DFT results

formula & space group & theory & Tc (isotropic Migdal–Eliashberg) [K] & lab value \\
\hline
NiSi & Pmmn & isotropic Eliashberg theory in PBEsol & 0.0 & - \\
Sc2TaMoC4 & P6_3/mmc & isotropic Eliashberg theory in PBEsol & 10.7 & - \\
Nb2ReRu & Fm-3m & isotropic Eliashberg theory in PBEsol & 11.4 & - \\
Sc2N & R-3m & isotropic Eliashberg theory in PBEsol & 0.0 & - \\
Ba3Ag2 & I4/mmm & isotropic Eliashberg theory in PBEsol & 0.6 & - \\
PdCdSb & F-43m & isotropic Eliashberg theory in PBEsol & 0.0 & - \\
Li2Ca3Al7 & R-3m & isotropic Eliashberg theory in PBEsol & 0.0 & - \\
SrPt3Al2 & P6/mmm & isotropic Eliashberg theory in PBEsol & 0.0 & - \\
TaBeB & P-6m2 & isotropic Eliashberg theory in PBEsol & 0.0 & - \\
CuS & F-43m & isotropic Eliashberg theory in PBEsol & 1.5 & CuS (covellite, P63/mmc): superconducting temperature 1.6 K \\
LiAgBe4 & F-43m & isotropic Eliashberg theory in PBEsol & 0.0 & - \\